Calculated properties

Crystal, Space group, System, Functional, Result
CeAgSn, P63mc, -, r2SCAN, electronic density of states at the Fermi level N(E_F) 0.039 per eV per atom
Al8IrZr2, P4/mmm, -, r2SCAN, main component V_zz of the EFG tensor at Zr -1.30 ×10²¹ V/m²; electric field gradient asymmetry η at the zirconium nucleus 0.00; magnitude of the Zr quadrupole coupling constant 5.54 MHz; frequency of the uppermost Zr NQR line 1.66 MHz
RhYF7, P21/c, -, r2SCAN, single-crystal elastic constant C11 101 GPa; single-crystal elastic constant C12 29.1 GPa; single-crystal elastic constant C13 46.5 GPa; single-crystal elastic constant C22 71.8 GPa; single-crystal elastic constant C23 45.0 GPa; single-crystal elastic constant C33 104 GPa
C10H10N4O4S2, P21/c, -, r2SCAN+rVV10, mean atoms-in-molecules (AIM) charge on C 0.60 e; mean atoms-in-molecules (AIM) charge on H 0.38 e; mean atoms-in-molecules (AIM) charge on O -1.28 e; mean atoms-in-molecules (AIM) charge on N -1.35 e; mean atoms-in-molecules (AIM) charge on S 0.37 e
Sr3Te2S, P-3m1, at 300 K, r2SCAN+rVV10, cubic-to-harmonic force ratio in percent at classical thermal displacements 20; % of heat-carrying phonon scattering from 4ph processes 9; percentage contribution of tunneling to thermal conductivity 3
V2TiN, P4/nmm, -, r2SCAN, net magnetic moment μ 0.00 Bohr magnetons per atom
CuFeICl3, P1, -, r2SCAN+U+rVV10, Fe-projected spin moment magnitude from a calculation with spin-orbit coupling 3.77 Bohr magnetons
IrNi4Ti, C2/m, -, r2SCAN, average iridium spin moment with its induced spin polarisation included 0.19 Bohr magnetons